Calculated properties

With hybrid DFT (HSE06), we obtain for trigonal CsNO3 a unit cell volume of 833.0 Å³ and a number of formula units Z of 9.
Calculations on ScGaN2 [P3m1] with DFT (PBEsol) yield a unit cell volume of 51.00 Å³ and a number of formula units Z of 1.
With r²SCAN+rVV10, we obtain for Cs4TeO5 [I4] a unit cell volume (20 atoms) of 458.8 Å³ and a volume per atom of 22.94 Å³.
With DFT (r2SCAN), we obtain for BaTmCuFeO5 [P4mm] a unit cell volume (Z = 1) of 113.4 Å³ and a volume per atom of 12.60 Å³.
With BEEF-vdW, we obtain for LaBiRuAlO6 [R3] a unit cell volume (hexagonal axes) of 362.7 Å³ and a number of atoms in the cell of 30.
Calculations on CdGe2 [R-3m] with HSEsol+SOC yield a unit cell volume (hexagonal axes) of 196.2 Å³ and a number of atoms in the cell of 9.
Calculations on Hf4Nb4ZnIn [Cmmm] with HSE12s yield a unit cell volume of 396.0 Å³ and a number of formula units Z of 2.
Calculations on Al5GaAs4Sb2 [P1] with DFT (PBE) yield a unit cell volume of 307.8 Å³, a number of atoms in the cell of 12 and a volume per atom of 25.65 Å³.
With DFT (PBEsol), we obtain for Hg3S2Te [Cm] (remark: doubtful: it relaxed to a cell whose proportions differ from the given one's by over 8%) a unit cell volume (12 atoms) of 339.4 Å³.
Calculations on TaWO5 [C2/c] with r²SCAN+U yield a unit cell volume (28 atoms) of 340.5 Å³.
Calculations on defect chalcopyrite CdGa2Se4 with DFT (PBEsol) yield a unit cell volume of 353.8 Å³, a number of formula units Z of 2 and a volume per atom of 25.27 Å³.
With DFT (r2SCAN), we obtain for PbCdSn2Te4 [P2/m] a unit cell volume (8 atoms) of 255.2 Å³.
Calculations on BaRhIrSn2 [I-4m2] with PET-OMat-S (machine-learned potential) yield a unit cell volume (10 atoms) of 247.4 Å³.
Calculations on FePO4 [I41md] with r²SCAN+U yield a unit cell volume of 216.5 Å³ and a number of formula units Z of 4.
Calculations on Mg2Sn4S5Se [Pmm2] with BEEF-vdW yield a unit cell volume (12 atoms) of 287.9 Å³.
With DFT (r2SCAN), we obtain for Au6InSn [P4/mmm] a unit cell volume of 149.5 Å³ and a number of formula units Z of 1.
With DFT (PBEsol), we obtain for LaNiC2 [Amm2] a unit cell volume (Z = 2) of 107.8 Å³ and a volume per atom of 13.48 Å³.
With WC, we obtain for Ge3Sn [P3m1] a unit cell volume of 205.4 Å³ and a number of formula units Z of 2.
Calculations on SiSe2 [I-42d] with DFT (PBE) yield a unit cell volume of 329.3 Å³ and a number of atoms in the cell of 12.
With SevenNet-l3i5 (machine-learned potential), we obtain for RuSbP [Pmn21] a unit cell volume (6 atoms) of 108.0 Å³ and a volume per atom of 18.00 Å³.
With vdW-DF, we obtain for Na2HfI6 [R-3] a unit cell volume (hexagonal axes, 27 atoms) of 1131 Å³.
Calculations on LaMo2Si2C [P4/mmm] with DFT (r2SCAN) yield a unit cell volume of 98.39 Å³ and a number of atoms in the cell of 6.
With DFT (r2SCAN), we obtain for Au3AgIn3Sb2 [C222] a unit cell volume of 865.4 Å³ and a number of formula units Z of 4.
Calculations on AlNbO4 [P21] with DFT (PBE) yield a unit cell volume of 141.4 Å³, a number of formula units Z of 2 and a volume per atom of 11.78 Å³.
With r²SCAN+U, we obtain for NiCl2 [Fd-3m] a unit cell volume of 975.8 Å³, a number of atoms in the cell of 48 and a volume per atom of 20.33 Å³.
With DFT (PBEsol), we obtain for SrCuPb [I41md] a unit cell volume (12 atoms) of 324.1 Å³ and a volume per atom of 27.01 Å³.
With r²SCAN+D3(BJ)-ATM, we obtain for ScHf2B6 [P6/mmm] a unit cell volume of 88.50 Å³ and a number of atoms in the cell of 9.
With SevenNet-0 (machine-learned potential), we obtain for TcPdO4 [P21/c] a unit cell volume of 135.9 Å³, a number of formula units Z of 2 and a volume per atom of 11.33 Å³.
Calculations on La2Hf2Ta2N5 [R-3m] with DFT (r2SCAN) yield a unit cell volume (hexagonal axes) of 460.3 Å³, a number of atoms in the cell of 33 and a volume per atom of 13.95 Å³.
With r²SCAN+rVV10, we obtain for C10H5ClO3 [P-1] a unit cell volume (38 atoms) of 398.6 Å³.
Calculations on B2AsSb [P-4m2] with SCAN yield a unit cell volume of 63.33 Å³ and a number of atoms in the cell of 4.
Calculations on Sc2Rh3Sn2 [Cm] with hybrid DFT (HSE06) yield a unit cell volume (Z = 2) of 252.7 Å³.